With DFT-r2SCAN, we obtain for thulium(III) sulfide (Tm2S3) (space group P63/mcm, No. 193) a conventional cell volume (20 atoms) of 554.8 Å³.
Calculations on CdGePBi (space group R3m, No. 160) with rev-vdW-DF2 yield a conventional cell volume (hexagonal axes) of 320.8 Å³ and a number of atoms in the cell of 12.
With PET-OMat-S (machine-learned potential), we obtain for K2BeGeCl6 (space group R3, No. 146) a cell volume V (hexagonal axes) of 999.9 Å³ and a number of formula units Z of 3.
Calculations on W2SSe3 (space group C2/m) with r2SCAN+D3(BJ) yield a volume of the unit cell of 477.5 Å³ and a number of formula units Z of 4.
With DFT-PBEsol, we obtain for Cs2KNaOAt2 (space group Immm, No. 71) a unit cell volume of 537.9 Å³ and a number of atoms in the cell of 14.
With PET-OMat-S (machine-learned potential), we obtain for WMoSi4 (space group Cmme) a volume of the conventional unit cell of 327.0 Å³, a number of formula units Z of 4 and a volume per atom of 13.63 Å³.
With DFT (LDA), we obtain for half-Heusler ZrCoSb (space group F-43m) a unit cell volume (12 atoms) of 212.1 Å³.
With r2SCAN+rVV10, we obtain for platinum dioxide (PtO2) (space group R-3m, No. 166) a unit-cell volume (hexagonal axes, Z = 3) of 121.4 Å³.
Calculations on HfZr2S3Se3 (space group R3, No. 146) with rev-vdW-DF2 yield a unit cell volume (hexagonal axes) of 638.6 Å³ and a number of formula units Z of 3.
With MACE-MPA-0 (machine-learned potential), we obtain for ordered Ta0.25Nb0.75N (space group Pmm2, No. 25) a unit-cell volume of 86.88 Å³ and a number of atoms in the cell of 8.
Calculations on Ta3WSe6 (space group R3) with DFT-PBEsol yield a unit cell volume (hexagonal axes, Z = 3) of 591.8 Å³.
Calculations on Cs2O8IBr (space group I-4m2, No. 119) with DFT-r2SCAN yield a unit-cell volume of 509.7 Å³ and a number of formula units Z of 2.
Calculations on cubic perovskite PbSnO3 (space group Pm-3m) with DFT-PBEsol yield a unit cell volume (5 atoms) of 67.68 Å³.
With DFT-r2SCAN, we obtain for indium aluminum oxide (InAlO3) (space group Cm, No. 8) a unit cell volume of 227.6 Å³ and a number of atoms in the cell of 20.
With HISS, we obtain for the V-Cu-Ni compound VCuNi (space group P-6m2, No. 187) a unit cell volume (Z = 1) of 35.35 Å³.
Calculations on Al3Sb2As (space group P3m1, No. 156) with DFT-PBE yield a cell volume V of 167.8 Å³ and a number of atoms in the cell of 6.
With revPBE+D3(BJ), we obtain for cubic antiperovskite Ca3GeO (space group Pm-3m) a unit-cell volume (Z = 1) of 101.5 Å³.
With DFT-r2SCAN, we obtain for Cd2Sn2SbP3 (space group C2, No. 5) a unit cell volume (16 atoms) of 441.4 Å³ and a volume per atom of 27.59 Å³.
With DFT-HSE06, we obtain for CdN6 (space group C2) a volume of the conventional unit cell (Z = 4) of 438.9 Å³.
Calculations on the Ir-In-Ga compound Ir3InGa2 (space group P4/mmm, No. 123) with DFT-r2SCAN yield a unit cell volume (6 atoms) of 88.98 Å³ and a volume per atom of 14.83 Å³.
With SevenNet-l3i5 (machine-learned potential), we obtain for lanthanum zirconate (La2Zr2O7) (space group Cmc21, No. 36) a volume of the unit cell (Z = 4) of 673.3 Å³ and a volume per atom of 15.30 Å³.
Calculations on InB3Sb2As2 (space group Amm2, No. 38) with DFT-HSE06 yield a cell volume of 307.2 Å³ and a number of atoms in the cell of 16.
Calculations on VNb2CN2 (space group P-6m2, No. 187) with DFT-PBEsol yield a unit cell volume (6 atoms) of 60.74 Å³.
With DFT-r2SCAN, we obtain for lanthanum rhenium nitride (LaReN2) (space group P4/mmm, No. 123) a unit cell volume (4 atoms) of 56.84 Å³ and a volume per atom of 14.21 Å³.
Calculations on Cs4ZnCdSb2H2 (space group Pm) with DFT-r2SCAN yield a cell volume V of 376.6 Å³ and a number of atoms in the cell of 10.
With DFT-r2SCAN, we obtain for MgZnO2 (space group P4/nmm) a unit cell volume of 76.14 Å³ and a number of formula units Z of 2.
With DFT-r2SCAN, we obtain for potassium bismuth oxide (KBiO2) (space group R-3m, No. 166) a volume of the conventional unit cell (hexagonal axes, Z = 3) of 209.0 Å³.
With SevenNet-0+D3(BJ) (machine-learned potential), we obtain for hafnium germanate (HfGeO4) (space group Cmmm, No. 65) a conventional cell volume of 132.5 Å³ and a number of atoms in the cell of 12.
With PET-MAD-S 1.6 (machine-learned potential), we obtain for the Mg-Pd-Ga-Al compound Mg4Pd2GaAl (space group P-6m2, No. 187) a volume of the unit cell of 143.0 Å³ and a number of atoms in the cell of 8.
Calculations on MnIn2 (space group P4/mmm) with DFT-r2SCAN yield a unit-cell volume of 67.65 Å³ and a number of atoms in the cell of 3.
With DFT-PBE, we obtain for erbium bismuth tungsten oxide (ErBiW2O9) (space group Pnma, No. 62) a unit cell volume of 729.6 Å³, a number of formula units Z of 4 and a volume per atom of 14.03 Å³.
With MACE-MPA-0 (machine-learned potential), we obtain for lithium chromium sulfide (LiCrS2) (space group C2/m, No. 12) a volume of the conventional unit cell of 128.1 Å³, a number of atoms in the cell of 8 and a volume per atom of 16.01 Å³.